Simulation summary

Q: What does HSE06 give for MgHg4Te5 [I-4, #82]?
A: The cell volume (20 atoms) is 699.8 Å³.